Pt4SiGe in Pmn21, #31 / PET-OMat-S (machine-learned potential) / unit-cell volume (12 atoms) 186.7 Å³
Pd2In4MgSr in Immm, #71 / SG4 / unit cell volume 360.9 Å³ / number of formula units Z 2 / volume per atom 22.56 Å³
RbNaAg4Au2S4 in C2/m / HSE06 / volume of the unit cell 702.3 Å³ / number of formula units Z 2 / volume per atom 29.26 Å³
FeTe2O5Br in P21/c, #14 / r2SCAN / cell volume V 1229 Å³ / number of atoms in the cell 72
HfCl2 in Fmm2, #42 / HSE06+D3 / volume of the conventional unit cell (12 atoms) 252.6 Å³
AuAgTe in Cmcm, #63 / PET-OMat-S (machine-learned potential) (remark: doubtful: it relaxed to a cell whose proportions differ from the given one's by over 8%) / cell volume (12 atoms) 336.8 Å³ / volume per atom 28.07 Å³
Hg3S2Se in Cm, #8 / MACE-MPA-0 (machine-learned potential) / conventional cell volume 681.7 Å³ / number of formula units Z 4 / volume per atom 28.41 Å³
NaI3Br3 in P1, #1 / r2SCAN+rVV10 / cell volume V 489.7 Å³ / number of atoms in the cell 14 / volume per atom 34.98 Å³